| crystal | symmetry | method | cell volume V [Å³] | number of formula units Z |
|---|---|---|---|---|
| BaNi9As5 | P63/mmc | PBE | 446.1 | 2 |